Computed values

Q: What does HSE06 hybrid DFT give for Nb2Sn3ZnBa6O18 (I4/mmm) (carriers: holes) (remark: or more)?
A: The HSE06 hole effective mass along the heaviest direction is 50 m₀.